{"compound": "SrMn2Sb2", "space_group": "P-3m1", "method": "r2SCAN+rVV10", "cell volume (5 atoms) [Å³]": 138.9}
{"compound": "Ca2SSe", "space_group": "P-6m2", "method": "DFT (PBE)", "cell volume [Å³]": 121.7, "number of formula units Z": 1}
{"compound": "AgHg₂InSe₂S₂", "space_group": "Fmm2, orthorhombic", "method": "PET-OMat-S (machine-learned potential)", "cell volume (32 atoms) [Å³]": 893.6, "volume per atom [Å³]": 27.92}
{"compound": "SrMg₂Sb₂", "space_group": "P3̄m1, trigonal", "method": "hybrid DFT (HSE06)", "cell volume (Z = 1) [Å³]": 151.7, "volume per atom [Å³]": 30.34}
{"compound": "Mn₂TaAl", "space_group": "Fm3̄m, cubic", "method": "DFT (r2SCAN)", "cell volume (16 atoms) [Å³]": 232.2}
{"compound": "Zr₂VNi₄Si₄", "space_group": "Imm2, orthorhombic", "method": "DFT (PBEsol)", "cell volume (22 atoms) [Å³]": 292.9}
{"compound": "BaAu₂SiS₃Se", "space_group": "P1, triclinic", "method": "DFT (r2SCAN)", "cell volume (8 atoms) [Å³]": 204.2, "volume per atom [Å³]": 25.53}
{"compound": "Ir4NiCu", "space_group": "P3m1", "method": "DFT (r2SCAN)", "cell volume [Å³]": 80.66, "number of atoms in the cell": 6}
{"compound": "BeZnSnPbBi₄", "space_group": "I4̄, tetragonal", "method": "vdW-DF2", "cell volume (Z = 2) [Å³]": 605.0, "volume per atom [Å³]": 37.81}
{"compound": "FeHfZrS₅", "space_group": "C2/m, monoclinic", "method": "r2SCAN+rVV10", "cell volume (Z = 4) [Å³]": 654.4, "volume per atom [Å³]": 20.45}
{"compound": "AsScSe₂Te", "space_group": "R3m, rhombohedral", "method": "PBE+D3(BJ)", "cell volume (hexagonal axes) [Å³]": 360.5, "number of atoms in the cell": 15}
{"compound": "HfV₃O₆", "space_group": "R3̄, rhombohedral", "method": "DFT (r2SCAN)", "cell volume (hexagonal axes) [Å³]": 711.3, "number of formula units Z": 6}
{"compound": "CdPbSe₂", "space_group": "Pmc2₁, orthorhombic", "method": "DFT (PBEsol)", "cell volume [Å³]": 253.8, "number of atoms in the cell": 8}
{"compound": "Fe₄AsPO₁₁", "space_group": "P1, triclinic", "method": "DFT (PBEsol)", "remark": "not the ground state", "cell volume (17 atoms) [Å³]": 183.1}
{"compound": "CaNbO₂N", "space_group": "P2₁/c, monoclinic", "method": "DFT (r2SCAN)", "cell volume (Z = 4) [Å³]": 244.4}
{"compound": "Rh", "space_group": "R3̄m, rhombohedral", "method": "PET-OMat-S (machine-learned potential)", "cell volume (hexagonal axes) [Å³]": 126.6, "number of atoms in the cell": 9}
{"compound": "Mg2PdAu2", "space_group": "C2/m", "method": "DFT (r2SCAN)", "cell volume [Å³]": 167.3, "number of formula units Z": 2}
{"compound": "Hf₄ZrTiSi₂O₁₆", "space_group": "P4̄m2, tetragonal", "method": "DFT-LDA", "cell volume [Å³]": 273.7, "number of formula units Z": 1}
{"compound": "Ba₄CuAuO₄Cl₂", "space_group": "C2/m, monoclinic", "method": "HISS", "cell volume [Å³]": 607.4, "number of atoms in the cell": 24, "volume per atom [Å³]": 25.31}
{"compound": "Sr₃HfSnO₇", "space_group": "I4mm, tetragonal", "method": "DFT (PBEsol)", "cell volume (Z = 2) [Å³]": 344.2}
{"compound": "HfSiO4", "space_group": "I41/amd", "method": "DFT (r2SCAN)", "cell volume [Å³]": 256.4, "number of atoms in the cell": 24}
{"compound": "LaLuTe₃", "space_group": "Cmcm, orthorhombic", "method": "DFT (PBE)", "cell volume [Å³]": 664.2, "number of atoms in the cell": 20, "volume per atom [Å³]": 33.21}
{"compound": "spinel Co₃S₄", "method": "DFT (r2SCAN)", "cell volume (56 atoms) [Å³]": 792.7, "volume per atom [Å³]": 14.16}
{"compound": "Zn₇Pt(O₂)₈", "space_group": "R3̄, rhombohedral", "method": "r2SCANh", "cell volume (hexagonal axes, 72 atoms) [Å³]": 707.8}
{"compound": "rutile MgF2", "space_group": "P42/mnm", "method": "LAK", "cell volume [Å³]": 64.31, "number of formula units Z": 2}
{"compound": "Ge3N2O3", "space_group": "Cmc21", "method": "WC", "cell volume (Z = 4) [Å³]": 357.5}
{"compound": "livingstonite HgSb₄S₈", "method": "RPBE", "remark": "it relaxed far from the starting structure", "cell volume [Å³]": 4275, "number of formula units Z": 8}
{"compound": "CaSc₂ZrO₆", "space_group": "P4/mmm, tetragonal", "method": "DFT (PBEsol)", "cell volume [Å³]": 122.2, "number of formula units Z": 1}
{"compound": "SrCaCu", "space_group": "C2/m, monoclinic", "method": "DFT (r2SCAN)", "cell volume [Å³]": 401.5, "number of atoms in the cell": 12}
{"compound": "TiNb5W2C4", "space_group": "Pm", "method": "DFT (PBEsol)", "cell volume [Å³]": 158.2, "number of atoms in the cell": 12}
{"compound": "Dy₃Ni₂Si₂", "space_group": "Pbcm, orthorhombic", "method": "DFT (PBE)", "cell volume [Å³]": 529.2, "number of formula units Z": 4, "volume per atom [Å³]": 18.90}
{"compound": "zinc-blende GaP", "space_group": "F-43m", "method": "DFT (PBEsol)", "cell volume (Z = 4) [Å³]": 160.9}